r2SCAN+rVV10 predicts that RbPrZnS$_{3}$(001) in Pnma has a surface energy of 0.5 J/m2. DFT (r2SCAN) predicts that Mg$_{4}$In$_{3}$(110) in Immm has a surface energy of 0.5 J/m2. DFT (r2SCAN) predicts that Co$_{3}$Ni$_{12}$Ga(111) in Im$\bar{3}$m has a surface energy of 2.1 J/m2. DFT (r2SCAN) predicts that Pr$_{2}$Rh$_{2}$Cu(11$\bar{1}$) in C2/c has a surface energy of 1.1 J/m2. DFT (r2SCAN) gives PaOs$_{3}$B(111) in Pm$\bar{3}$m a surface energy of 2.5 J/m2. DFT (r2SCAN) gives Pd$_{5}$Se$_{8}$(111) in F$\bar{4}$3m a surface energy of 0.4 J/m2. SevenNet-0 (machine-learned potential) gives V$_{8}$Mo(100) in I4/mmm (13.4 Å slab) a surface energy of 3.0 J/m2. r2SCAN+SOC gives SrPt$_{2}$CuGa(100) in I$\bar{4}$m2 (8.3 Å slab) (remark: doubtful: it includes the strain energy of another functional's geometry) a surface energy of 1.1 J/m2. r2SCAN+rVV10 gives the (111) surface of NO2F in Cmc21 (remark: may be polar) a surface energy of 0.2 J/m2. DFT (r2SCAN) gives TiCoAs(100) in Pnma (Ti termination above Co) a surface energy of 2.3 J/m2. DFT (r2SCAN) gives PbMg$_{40}$Zn$_{7}$N$_{32}$(121) in Imm2 (remark: may be polar) a surface energy of 1.3 J/m2. DFT (PBEsol) predicts that B19′ TiPd(010) (6.8 Å slab) has a surface energy of 2.1 J/m2.